crystal  space group  functional  result
Li2Ba  P63/mmc  r2SCAN  unit-cell volume 425.8 Å³; number of formula units Z 4
rhombohedral Co3CrO4(OH)4  R3m, rhombohedral  r2SCAN+rVV10  unit-cell volume (hexagonal axes) 376.3 Å³; number of formula units Z 3; volume per atom 7.840 Å³